First-principles data

6H-SiC (0001) covered by ErSb; r2SCAN with HSE06 band edges (remark: this method failed its lab check; 4f levels left out); n-type Schottky barrier height 1.38 eV; p-type Schottky barrier height 1.53 eV
Fe3Rh4Sn (P4/mmm); DFT (r2SCAN); ΔEf -0.28 eV atom⁻¹
CuSiY (P-6m2); DFT-PBEsol; DOS near EF (about ±0.2 eV) 0.583 states/eV per atom; ⟨vF⟩ 4.877 10⁵ m/s; ħω_p (directional average) 4.834 eV; unscreened plasma energy in the basal plane 3.796 eV; Drude plasma energy ħω_p along the c axis 6.426 eV; ρ × λ (directional average) 11.67 10⁻¹⁶ Ω m²
AsGa, selenium substitutional on arsenic neighboring a tellurium substitutional on arsenic; hybrid DFT (HSE06); magnetic moment (q = +2) 0 Bohr magnetons
infinite-layer LaNiO2, (100) plane strained biaxially by -1%; DFT-PBEsol; total magnetic moment per atom 0.00 μB/atom
Ag2CdSSnTe3 (P1); DFT (r2SCAN); total magnetic moment per atom 0.00 μB/atom
Ca2Ge4Pd3Sn (P-4m2); DFT (r2SCAN); mean net atomic charge of Ca from Bader analysis 1.43 e; mean net atomic charge of Pd from Bader analysis -0.79 e; mean net atomic charge of Sn from Bader analysis 0.26 e; mean net atomic charge of Ge from Bader analysis -0.19 e
CaCo2Si2Sr (Pmma); DFT (r2SCAN); ΔEf -0.44 eV atom⁻¹
Cu2PtSi (Imm2); DFT (r2SCAN); volume-normalized absorption cross section of a small nanosphere in water (400–700 nm) 19 μm²/μm³; volume-normalized absorption cross section of a small nanosphere in water (700–1350 nm) 5.1 μm²/μm³
IrK4O8Rh3 (R-3m); DFT (r2SCAN); mean net atomic charge of K from Bader analysis 0.82 e; mean net atomic charge of Rh from Bader analysis 1.26 e; mean net atomic charge of Ir from Bader analysis 1.34 e; mean net atomic charge of O from Bader analysis -1.05 e
Ni6VZn (P4/mmm); DFT (r2SCAN); V 3d partial density of states at the Fermi level per eV per V atom 0.36; Ni 3d partial density of states at the Fermi level per eV per Ni atom 0.68; Zn 3d partial density of states at the Fermi level per eV per Zn atom 0.008
Ni6VW (Pmm2); DFT (r2SCAN); plasma frequency ωp 2.99 eV; Fermi-surface rms average of vF 2.41 ×10⁵ m/s; λ × ρ0 14.7 ×10⁻¹⁶ Ω m²; ωp,min 2.08 eV; largest principal value of ωp 3.91 eV; electrical resistivity times electron mean free path (ρ·λ) for transport along the best axis 9.03 ×10⁻¹⁶ Ω m²
GaN2Y (P-3m1); M05; threshold energy for strong absorption (10 per micrometer) 2.960 eV; optical reflectivity at a wavelength of 589 nm 24.12 %; optical constant n at 589 nm 2.930; extinction coefficient at 589 nm 0.000; optical constant n at 193 nm 2.708; extinction coefficient at 193 nm 1.466
CuNaTe3Th (Cmcm); r2SCAN+rVV10; Bader volume averaged over Na sites 10.8 Å3; Bader volume averaged over Cu sites 16.5 Å3; Bader volume averaged over Th sites 23.2 Å3; Bader volume averaged over Te sites 43.4 Å3
Ag2Ga2S3Se (C2), at 300 kelvin; DFT (r2SCAN); 100 × F_cubic/F_harmonic at classical thermal displacements 22; percentage contribution of four-phonon processes to the scattering of heat-carrying phonons 27; percentage of lattice thermal conductivity from wave-like tunnelling 15
β-Ge3N4 (P63/m), As on Ge's site, in equilibrium with the phases into which the crystal would decompose; r2SCAN with HSE06 band edges; formation energy at the VBM for charge state +1 0.00 eV; formation energy at the VBM for charge state -1 6.37 eV